First-principles data

Boltzmann equation in r2SCAN+U gives β-CrPO4 in Cmcm (remark: without scattering by spins) a maximum-to-minimum directional phonon thermal conductivity ratio at room temperature from r²SCAN+U of 1.38, a lattice thermal conductivity along the least conductive direction at room temperature (r2SCAN+U) of 29.49 W m⁻¹ K⁻¹ and a directionally averaged κ$_{L}$ at room temperature (BTE, r2SCAN+U) of 33.36 W m⁻¹ K⁻¹.